Calculated properties

With SevenNet-l3i5+D3(BJ) (machine-learned potential), we obtain for magnesium mercury zinc selenide (MgHgZnSe3) in Imm2, orthorhombic a volume of the unit cell (12 atoms) of 312.1 Å³ and a volume per atom of 26.01 Å³. Calculations on cadmium tin telluride (Cd3SnTe4) in Pm-3m, cubic with r2SCAN-L yield a volume of the unit cell (8 atoms) of 232.9 Å³ and a volume per atom of 29.11 Å³. Calculations on intermetallic Sc3HfAl8 in P3m1, trigonal with BEEF-vdW yield a volume of the unit cell (Z = 1) of 213.8 Å³. Calculations on antimony(III) telluride in I41md, tetragonal with DFT (PBEsol) yield a volume of the unit cell (20 atoms) of 670.9 Å³. Calculations on BeSO4 in I-4 with LAK yield a volume of the unit cell of 137.8 Å³, a number of formula units Z of 2 and a volume per atom of 11.48 Å³. With DFT (PBEsol), we obtain for Ga4PAsSb2 in Pmm2, orthorhombic a volume of the unit cell (8 atoms) of 198.4 Å³. With hybrid DFT (HSE06), we obtain for lanthanum aluminum oxide (La3AlO6) in Cmc21, orthorhombic a volume of the unit cell of 618.8 Å³ and a number of atoms in the cell of 40. Calculations on Li8GeO6 in P63cm, hexagonal with rigid-ion Morse (force field) yield a volume of the unit cell of 287.5 Å³ and a number of formula units Z of 2. With PET-OMAD-S (machine-learned potential), we obtain for scandium palladium arsenide (ScPd4As2) in P42/mnm, tetragonal a volume of the unit cell (Z = 2) of 228.2 Å³. With DFT (r2SCAN), we obtain for Li9BN4 in C2/m, monoclinic a volume of the unit cell of 535.4 Å³ and a number of formula units Z of 4. With PET-OMAD-S (machine-learned potential), we obtain for Ag2CdSiS2Te2 in Fmm2, orthorhombic a volume of the unit cell of 826.9 Å³ and a number of formula units Z of 4. Calculations on PtS2 in P-3m1 with GFN1-xTB (tight binding) yield a volume of the unit cell (Z = 1) of 48.32 Å³.